Computed values

[DFT-r2SCAN] sillenite-type TiBi12O20: most intense Raman peak = 324 cm⁻¹, percent area of the most intense Raman band = 21, Raman scattering efficiency S of the strongest mode = 760 ×10⁻⁹ per cm per sr, total Raman efficiency S_tot = 3600 ×10⁻⁹ per cm per sr, Tr(ε∞)/3 = 5.70
[DFT-r2SCAN] Hf4CaSr3O12 [Pm, monoclinic]: most intense Raman peak = 424 cm⁻¹, percent area of the most intense Raman band = 14, Raman scattering efficiency S of the strongest mode = 18 ×10⁻⁹ per cm per sr, total Raman efficiency S_tot = 130 ×10⁻⁹ per cm per sr, Tr(ε∞)/3 = 4.08
[DFT-r2SCAN] SnGeO4 [I4_1md, tetragonal]: most intense Raman peak = 658 cm⁻¹, percent area of the most intense Raman band = 69, Raman scattering efficiency S of the strongest mode = 69 ×10⁻⁹ per cm per sr, total Raman efficiency S_tot = 100 ×10⁻⁹ per cm per sr, Tr(ε∞)/3 = 4.13
[DFT-r2SCAN] kurgantaite SrCaB5O9Cl·H2O: most intense Raman peak = 3491 cm⁻¹, percent area of the most intense Raman band = 20, Raman scattering efficiency S of the strongest mode = 21 ×10⁻⁹ per cm per sr, total Raman efficiency S_tot = 100 ×10⁻⁹ per cm per sr, Tr(ε∞)/3 = 2.76
[DFT-r2SCAN] shortite Na2Ca2C3O9: most intense Raman peak = 1102 cm⁻¹, percent area of the most intense Raman band = 20, Raman scattering efficiency S of the strongest mode = 17 ×10⁻⁹ per cm per sr, total Raman efficiency S_tot = 88 ×10⁻⁹ per cm per sr, Tr(ε∞)/3 = 2.46
[r²SCAN+rVV10 and r²SCAN] AgAlSe2 [P-4m2]: most intense Raman peak = 198 cm⁻¹, percent area of the most intense Raman band = 68, Raman scattering efficiency S of the strongest mode = 1200 ×10⁻⁹ per cm per sr, total Raman efficiency S_tot = 1700 ×10⁻⁹ per cm per sr, Tr(ε∞)/3 = 6.13
[DFT-r2SCAN] ZnNa2Si3O8 [P2_1, monoclinic]: most intense Raman peak = 612 cm⁻¹, percent area of the most intense Raman band = 15, Raman scattering efficiency S of the strongest mode = 14 ×10⁻⁹ per cm per sr, total Raman efficiency S_tot = 90 ×10⁻⁹ per cm per sr, Tr(ε∞)/3 = 2.48
[DFT-r2SCAN] ZnGa2S4 [P-42m]: most intense Raman peak = 264 cm⁻¹, percent area of the most intense Raman band = 58, Raman scattering efficiency S of the strongest mode = 1100 ×10⁻⁹ per cm per sr, total Raman efficiency S_tot = 1800 ×10⁻⁹ per cm per sr, Tr(ε∞)/3 = 5.55
[DFT-r2SCAN] Sc2O2S [P6_3/mmc, hexagonal]: most intense Raman peak = 480 cm⁻¹, percent area of the most intense Raman band = 31, Raman scattering efficiency S of the strongest mode = 250 ×10⁻⁹ per cm per sr, total Raman efficiency S_tot = 830 ×10⁻⁹ per cm per sr, Tr(ε∞)/3 = 5.81